compound  symmetry  system  functional  splitting of the conduction edge between the spins by G0W0 from r2SCAN [eV]  splitting of the valence edge between the spins by G0W0 from r2SCAN [eV]
In2V2O7 (indium vanadium oxide)  C2/m  start: r²SCAN  G₀W₀@r2SCAN  0.43  3.25